Calculations on Ti2Hf3Sb3 (space group P6_3/mcm, hexagonal) with DFT-r2SCAN yield a conventional cell volume of 322.7 Å³, a number of formula units Z of 2 and a volume per atom of 20.17 Å³.
Calculations on Zn5CdS4Te2 (space group R3, rhombohedral) with DFT-r2SCAN yield a unit cell volume (hexagonal axes) of 834.2 Å³ and a number of formula units Z of 3.
Calculations on ZrMg2 (space group I4/mmm, tetragonal) with DFT-r2SCAN yield a cell volume (Z = 2) of 133.6 Å³.
Calculations on TlAuYLi (space group F-43m, cubic) with MACE-MPA-0 (machine-learned potential) yield a volume of the conventional unit cell of 332.8 Å³, a number of atoms in the cell of 16 and a volume per atom of 20.80 Å³.
With PET-MAD-S 1.6 (machine-learned potential), we obtain for Cs3In3Sb2 (space group R-3m) a unit cell volume (hexagonal axes) of 936.1 Å³ and a number of formula units Z of 3.
Calculations on Sr2FeRuO6 (space group Fm-3m) with DFT-PBEsol (remark: doubtful) yield a unit cell volume (40 atoms) of 465.4 Å³.
Calculations on Sc2Ba2O5 (space group Pbam, orthorhombic) with r2SCAN+rVV10 yield a volume of the conventional unit cell of 278.3 Å³ and a number of atoms in the cell of 18.
With DFT-r2SCAN, we obtain for Sn2GaIn6 (space group C2/m, monoclinic) a conventional cell volume of 463.8 Å³ and a number of atoms in the cell of 18.
With DFT (LDA), we obtain for MgCaGe3 (space group Pmn2_1, orthorhombic) a unit-cell volume (Z = 2) of 238.4 Å³.
Calculations on MnCuSb (space group I-4m2, tetragonal) with DFT-PBEsol yield a cell volume of 106.9 Å³ and a number of atoms in the cell of 6.
With DFT-r2SCAN, we obtain for half-Heusler BiPdSc a conventional cell volume of 270.7 Å³, a number of formula units Z of 4 and a volume per atom of 22.56 Å³.
Calculations on AlGa3Ti2 (space group Cmmm, orthorhombic) with DFT-r2SCAN yield a unit cell volume of 184.8 Å³ and a number of formula units Z of 2.
With DFT-PBEsol, we obtain for tetragonal SRO (space group I4/mcm, tetragonal) (remark: doubtful) a cell volume (Z = 4) of 241.5 Å³.
With r2SCAN+U, we obtain for Cu2CoAs2O8 (space group P-1, triclinic) a unit cell volume of 154.2 Å³, a number of atoms in the cell of 13 and a volume per atom of 11.86 Å³.
With PET-OMAD-S (machine-learned potential), we obtain for LiNa7Se4 (space group P-43m, cubic) a unit cell volume of 300.2 Å³ and a number of formula units Z of 1.
Calculations on AlAg (space group Cmcm, orthorhombic) with DFT-PBEsol yield a unit cell volume (Z = 4) of 131.9 Å³ and a volume per atom of 16.49 Å³.